First-principles data

intermetallic Zr4WCr (space group No. 123), in the unit cell of Ta4WCr; PBEsol+DMFT; electronic heat capacity coefficient: 26.268 mJ/(mol K²)
zirconium cobalt arsenide (ZrCoAs) (space group No. 129); PBEsol+DMFT; electronic heat capacity coefficient: 7.323 mJ/(mol K²)
gadolinium cobalt lead silicide (GdCoPbSi2) (space group No. 39), at p = 7.5 GPa; PBEsol+DMFT; electronic heat capacity coefficient: 3.985 mJ/(mol K²)
intermetallic Zr2Mn (space group No. 139); PBEsol+DMFT; electronic heat capacity coefficient: 20.256 mJ/(mol K²)
A15 AlNb3, at p = 4.5 GPa; PBEsol+DMFT; electronic heat capacity coefficient: 19.496 mJ/(mol K²); vs experiment: AlNb3 (Pm-3n) at ambient pressure: Sommerfeld coefficient 31.808 mJ/(mol K²) (solid-state reacted powder, not annealed)
SnVSe3Te (space group No. 8); PBEsol+DMFT; electronic heat capacity coefficient: 17.790 mJ/(mol K²)
Mo2Pd3 (space group I4/mmm); PBEsol+DMFT; electronic heat capacity coefficient: 14.570 mJ/(mol K²)
intermetallic TiTaIn2(110) surface (space group No. 123), 4.1-Å-thick slab; PBEsol+DMFT; electronic heat capacity coefficient: 34.584 mJ/(mol K²)
intermetallic Sc3RhCo2 (space group No. 139); PBEsol+DMFT; electronic heat capacity coefficient: 9.402 mJ/(mol K²)
Nb4Rh4Bi3Sb (space group P-43m); PBEsol+DMFT; electronic heat capacity coefficient: 71.17 mJ/(mol K²)
intermetallic Co4Ni3Pt3Cu2 (space group No. 139); PBEsol+DMFT; electronic heat capacity coefficient: 217.9 mJ/(mol K²)
magnesium zirconium rhodium germanide (Mg2ZrRh4Ge) (space group No. 123); PBEsol+DMFT; electronic heat capacity coefficient: 5.480 mJ/(mol K²)
rhodium gold germanide (Rh2AuGe) (space group No. 123); PBEsol+DMFT; electronic heat capacity coefficient: 5.044 mJ/(mol K²)
intermetallic MgPtNiAl (space group No. 216); PBEsol+DMFT; electronic heat capacity coefficient: 5.200 mJ/(mol K²)
intermetallic Mn3Pt (space group No. 221); PBEsol+DMFT; electronic heat capacity coefficient: 58.12 mJ/(mol K²)
intermetallic CoAg(11-20) surface (space group No. 156), 4.0-Å-thick slab; PBEsol+DMFT; electronic heat capacity coefficient: 93.68 mJ/(mol K²)
intermetallic CrIr3 (space group No. 221); PBEsol+DMFT; electronic heat capacity coefficient: 18.044 mJ/(mol K²)
Cr2Rh2C (space group R-3m); PBEsol+DMFT; electronic heat capacity coefficient: 11.920 mJ/(mol K²)
intermetallic Ti2CoGa(110) surface (space group No. 123), 3.9-Å-thick slab; PBEsol+DMFT; electronic heat capacity coefficient: 10.740 mJ/(mol K²)
intermetallic TiAg5 (space group No. 123), in the unit cell of HfAg5; PBEsol+DMFT; electronic heat capacity coefficient: 16.074 mJ/(mol K²)
A15 AuNb3; PBEsol+DMFT; electronic heat capacity coefficient: 20.760 mJ/(mol K²); vs experiment: Sommerfeld coefficient 22.84 mJ/(mol K²) (A15)
tantalum tungsten vanadium sulfide (TaWV2S8) (space group No. 25), biaxially strained by +1.6% in the (010) plane; PBEsol+DMFT; electronic heat capacity coefficient: 32.26 mJ/(mol K²)
intermetallic Ti4CoCu8Al3 (space group No. 123), at p = 8 GPa; PBEsol+DMFT; electronic heat capacity coefficient: 56.74 mJ/(mol K²)
tungsten vanadium nitride (WVN) (space group No. 156); PBEsol+DMFT; electronic heat capacity coefficient: 6.657 mJ/(mol K²)